First-principles data

[r²SCAN] Mn2DyGe2 in No. 139: field gradient Vzz (Mn) = -0.16 ×10²¹ V/m², field gradient's asymmetry (Mn) = 0.57, quadrupole coupling size (Mn) = 1.31 MHz, highest NQR line (Mn) = 0.372 MHz, field gradient Vzz (Ge) = 9.08 ×10²¹ V/m², field gradient's asymmetry (Ge) = 0.00
[r²SCAN] PtPdNiTi in No. 119: field gradient Vzz (Pd) = 1.13 ×10²¹ V/m², field gradient's asymmetry (Pd) = 0.00, quadrupole coupling size (Pd) = 18.0 MHz, highest NQR line (Pd) = 5.40 MHz
[r²SCAN] GaZn2Mg2Ca5 in No. 127: field gradient Vzz (Mg) = -0.59 ×10²¹ V/m², field gradient's asymmetry (Mg) = 0.46, quadrupole coupling size (Mg) = 2.82 MHz, highest NQR line (Mg) = 0.814 MHz, field gradient Vzz (Zn) = -1.91 ×10²¹ V/m², field gradient's asymmetry (Zn) = 0.84
[r2SCAN+rVV10] C8H12N2NiO4S in No. 26: field gradient Vzz (N) = -6.07 ×10²¹ V/m², field gradient's asymmetry (N) = 0.41, quadrupole coupling size (N) = 3.00 MHz, highest NQR line (N) = 2.55 MHz, field gradient Vzz (Ni) = 2.59 ×10²¹ V/m², field gradient's asymmetry (Ni) = 0.67
[r²SCAN] RhNbAs2 in No. 62: field gradient Vzz (Nb) = -3.74 ×10²¹ V/m², field gradient's asymmetry (Nb) = 0.07, quadrupole coupling size (Nb) = 29.0 MHz, highest NQR line (Nb) = 4.82 MHz, field gradient Vzz (Rh) = -3.58 ×10²¹ V/m², field gradient's asymmetry (Rh) = 0.53
[r²SCAN] Y2RhPt3Ge4 in P-4m2: field gradient Vzz (Y) = 3.52 ×10²¹ V/m², field gradient's asymmetry (Y) = 0.10, field gradient Vzz (Rh) = -4.09 ×10²¹ V/m², field gradient's asymmetry (Rh) = 0.00
[r²SCAN] Ir2RhLaB2 in No. 65: field gradient Vzz (La) = 33.5 ×10²¹ V/m², field gradient's asymmetry (La) = 0.11, quadrupole coupling size (La) = 167 MHz, highest NQR line (La) = 35.8 MHz, field gradient's asymmetry (Rh) = 0.68
[r²SCAN] KH2C10O8S4 in No. 2: field gradient Vzz (K) = -0.85 ×10²¹ V/m², field gradient's asymmetry (K) = 0.46, quadrupole coupling size (K) = 1.24 MHz, highest NQR line (K) = 0.640 MHz, field gradient Vzz (H) = 0.47 ×10²¹ V/m², field gradient's asymmetry (H) = 0.98
[r²SCAN] RhGa12Al6 in P-1: field gradient Vzz (Rh) = 2.32 ×10²¹ V/m², field gradient's asymmetry (Rh) = 0.91
[r2SCAN+rVV10] AuCsCl4 in No. 15: field gradient Vzz (Cs) = 3.54 ×10²¹ V/m², field gradient's asymmetry (Cs) = 0.19, quadrupole coupling size (Cs) = 0.293 MHz, highest NQR line (Cs) = 0.063 MHz
[r²SCAN] LiAcZr2N4 in Cmcm: field gradient Vzz (Li) = 0.065 ×10²¹ V/m², field gradient's asymmetry (Li) = 0.99, quadrupole coupling size (Li) = 0.063 MHz, highest NQR line (Li) = 0.036 MHz, field gradient Vzz (Ac) = -22.1 ×10²¹ V/m², field gradient's asymmetry (Ac) = 0.46
[r2SCAN+rVV10] Y4PTeSe2 in No. 10: field gradient Vzz (P) = 0.27 ×10²¹ V/m², field gradient's asymmetry (P) = 0.21, field gradient Vzz (Te) = 2.84 ×10²¹ V/m², field gradient's asymmetry (Te) = 0.13
[r2SCAN+rVV10] ordered TiSe1.5S0.5 in No. 6: field gradient Vzz (S) = -0.82 ×10²¹ V/m², field gradient's asymmetry (S) = 0.82, quadrupole coupling size (S) = 1.38 MHz, highest NQR line (S) = 0.765 MHz
[r²SCAN] CaYAuSe3 in Pnma: field gradient Vzz (Ca) = 1.49 ×10²¹ V/m², field gradient's asymmetry (Ca) = 0.76, quadrupole coupling size (Ca) = 1.47 MHz, highest NQR line (Ca) = 0.295 MHz, field gradient Vzz (Y) = -1.08 ×10²¹ V/m², field gradient's asymmetry (Y) = 0.97
[r2SCAN+U] Ti10BaO20 in No. 2: field gradient Vzz (Ba) = 5.77 ×10²¹ V/m², field gradient's asymmetry (Ba) = 0.23, quadrupole coupling size (Ba) = 32.9 MHz, highest NQR line (Ba) = 16.6 MHz
[r2SCAN+rVV10] K3AsS4 in No. 62: field gradient Vzz (As) = -1.96 ×10²¹ V/m², field gradient's asymmetry (As) = 0.86, quadrupole coupling size (As) = 14.8 MHz, highest NQR line (As) = 8.24 MHz
[r2SCAN+U] RbVBP2O9H in No. 14: field gradient Vzz (Rb) = -2.92 ×10²¹ V/m², field gradient's asymmetry (Rb) = 0.66, quadrupole coupling size (Rb) = 9.43 MHz, highest NQR line (Rb) = 5.04 MHz, field gradient Vzz (V) = -7.83 ×10²¹ V/m², field gradient's asymmetry (V) = 0.23
[r2SCAN+rVV10] Bi2ScNaRb2 in No. 72: field gradient Vzz (Rb) = -0.91 ×10²¹ V/m², field gradient's asymmetry (Rb) = 0.81, quadrupole coupling size (Rb) = 2.95 MHz, highest NQR line (Rb) = 1.63 MHz, field gradient Vzz (Na) = -0.76 ×10²¹ V/m², field gradient's asymmetry (Na) = 0.86
[r²SCAN] NpPd2Si2 in I4/mmm: field gradient Vzz (Pd) = 0.39 ×10²¹ V/m², field gradient's asymmetry (Pd) = 0.79, quadrupole coupling size (Pd) = 6.21 MHz, highest NQR line (Pd) = 1.70 MHz, field gradient Vzz (Si) = 1.15 ×10²¹ V/m², field gradient's asymmetry (Si) = 0.04
[r2SCAN+rVV10] Ni3Fr2Se4 in No. 69: field gradient Vzz (Fr) = -13.0 ×10²¹ V/m², field gradient's asymmetry (Fr) = 0.54, field gradient Vzz (Se) = -2.49 ×10²¹ V/m², field gradient's asymmetry (Se) = 0.28
[r²SCAN] AgF3 in Pnma: field gradient Vzz (Ag) = -0.57 ×10²¹ V/m², field gradient's asymmetry (Ag) = 0.27
[r²SCAN] AuAgZr6 in No. 200: field gradient Vzz (Zr) = 11.9 ×10²¹ V/m², field gradient's asymmetry (Zr) = 0.11, quadrupole coupling size (Zr) = 50.7 MHz, highest NQR line (Zr) = 15.2 MHz, field gradient Vzz (Ag) = 0.00 ×10²¹ V/m², field gradient Vzz (Au) = 0.00 ×10²¹ V/m²
[r²SCAN] InRh2Y5 in No. 140: field gradient Vzz (Rh) = -5.27 ×10²¹ V/m², field gradient's asymmetry (Rh) = 0.05, field gradient Vzz (In) = -1.81 ×10²¹ V/m², field gradient's asymmetry (In) = 0.00, quadrupole coupling size (In) = 33.7 MHz, highest NQR line (In) = 5.62 MHz
[r²SCAN] Cu2MgY2 in No. 15: field gradient Vzz (Y) = 3.09 ×10²¹ V/m², field gradient's asymmetry (Y) = 0.90, field gradient Vzz (Mg) = -0.80 ×10²¹ V/m², field gradient's asymmetry (Mg) = 0.63, quadrupole coupling size (Mg) = 3.86 MHz, highest NQR line (Mg) = 1.09 MHz
[r2SCAN+rVV10] NiMnTe4 in P2/m: field gradient Vzz (Ni) = 0.62 ×10²¹ V/m², field gradient's asymmetry (Ni) = 0.19, quadrupole coupling size (Ni) = 2.41 MHz, highest NQR line (Ni) = 1.21 MHz, field gradient Vzz (Mn) = -1.08 ×10²¹ V/m², field gradient's asymmetry (Mn) = 0.80
[r²SCAN] SrY2Ag3 in P4/mmm: field gradient Vzz (Sr) = -4.14 ×10²¹ V/m², field gradient's asymmetry (Sr) = 0.00, quadrupole coupling size (Sr) = 30.6 MHz, highest NQR line (Sr) = 5.09 MHz, field gradient Vzz (Y) = 1.48 ×10²¹ V/m², field gradient's asymmetry (Y) = 0.00
[r2SCAN+U] TaTi2Ba3O9 in No. 164: field gradient Vzz (Ti) = -1.48 ×10²¹ V/m², field gradient's asymmetry (Ti) = 0.00, quadrupole coupling size (Ti) = 8.85 MHz, highest NQR line (Ti) = 1.90 MHz, field gradient Vzz (Ta) = -0.33 ×10²¹ V/m², field gradient's asymmetry (Ta) = 0.00
[r²SCAN] Cu9Mg3Y2 in No. 21: field gradient Vzz (Y) = -1.72 ×10²¹ V/m², field gradient's asymmetry (Y) = 0.15
[r2SCAN+U] Eu2AmMoO6 in P-1: field gradient Vzz (Mo) = -8.92 ×10²¹ V/m², field gradient's asymmetry (Mo) = 0.33, quadrupole coupling size (Mo) = 4.74 MHz, highest NQR line (Mo) = 1.39 MHz
[r²SCAN] Zn9CuNi2 in No. 2: field gradient Vzz (Ni) = -1.76 ×10²¹ V/m², field gradient's asymmetry (Ni) = 0.51, quadrupole coupling size (Ni) = 6.88 MHz, highest NQR line (Ni) = 3.58 MHz, field gradient Vzz (Cu) = -1.67 ×10²¹ V/m², field gradient's asymmetry (Cu) = 0.31
[r²SCAN] ordered LaAuSn0.5Si0.5 in No. 156: field gradient Vzz (Sn) = -2.48 ×10²¹ V/m², field gradient's asymmetry (Sn) = 0.00, field gradient Vzz (Si) = -2.48 ×10²¹ V/m², field gradient's asymmetry (Si) = 0.00
[r2SCAN+U] Ni4MgCu3O12 in No. 204: field gradient Vzz (Cu) = -11.8 ×10²¹ V/m², field gradient's asymmetry (Cu) = 0.25, quadrupole coupling size (Cu) = 62.6 MHz, highest NQR line (Cu) = 31.6 MHz, field gradient Vzz (Mg) = 0.00 ×10²¹ V/m², field gradient Vzz (Ni) = -1.77 ×10²¹ V/m²